DFT results

B2 TiAu; RPBE; unit-cell volume 36.12 Å³; number of atoms in the cell 2
NbMoGa6 in P4/mmm, tetragonal; HSE06; cell volume (8 atoms) 123.1 Å³; volume per atom 15.39 Å³
BiIn2SbTe6 in Cm, monoclinic; PBE+D3(BJ); unit cell volume (Z = 2) 628.9 Å³
LiOH in P4/nmm, tetragonal; r2SCAN+D4; unit-cell volume 51.54 Å³; number of atoms in the cell 6
CsAlSiO4 in C2, monoclinic; PBEsol; unit cell volume (28 atoms) 455.9 Å³; volume per atom 16.28 Å³
ordered Cd0.5Mg0.5S0.5Te0.5 in I-4m2, tetragonal; PET-OMAD-S (machine-learned potential); volume of the conventional unit cell 363.2 Å³; number of atoms in the cell 16; volume per atom 22.70 Å³
Ti3InB in Pm-3m, cubic; HSE06; unit-cell volume (Z = 1) 79.41 Å³
CsTiCuAs2 in I-4m2; PBE; unit cell volume (10 atoms) 261.6 Å³
KNaMgCl4 in P21/m, monoclinic; r2SCAN+rVV10; unit-cell volume 372.0 Å³; number of formula units Z 2
Ge2SnTe4 in C2/m, monoclinic; r2SCAN; volume of the conventional unit cell (14 atoms) 425.6 Å³; volume per atom 30.40 Å³
PbCdTe2 in R-3m, rhombohedral; LDA; conventional cell volume (hexagonal axes) 349.3 Å³; number of formula units Z 3
InAl2GaAs2Sb2 in P1; PET-OMat-S (machine-learned potential); cell volume V 224.8 Å³; number of formula units Z 1
zinc-blende AlP in F-43m; AFQMC; volume of the conventional unit cell (8 atoms) 163.7 Å³
Zr4N3 in R3m, rhombohedral; r2SCAN; conventional cell volume (hexagonal axes) 291.1 Å³; number of formula units Z 3
beta-HfNBr; r2SCAN+rVV10; unit cell volume (hexagonal axes, 18 atoms) 329.9 Å³; volume per atom 18.33 Å³
C10H12N2O6SZn in C2/c, monoclinic; r2SCAN+rVV10; volume of the unit cell 1228 Å³; number of atoms in the cell 128; volume per atom 9.590 Å³